PBE with spin-orbit coupling, by independent particles and with the shift to HSE06's gap, at 589 nm gives PbThF8 (P-1) (gap: HSE06, wavelength: 589, thickness: 500) a refractive index at 589 nm, if that lies below the direct gap with spin-orbit coupling of 1.71 and a birefringence at 589 nm, if that lies below the direct gap with spin-orbit coupling of 0.025.